Computed values

Compound & Symmetry & Method & Net spin moment without 4f moments (with spin-orbit coupling) [μB per formula unit] \\
\hline
Tb12Os5C15 & P-62m & r2SCAN meta-GGA & 0.88 \\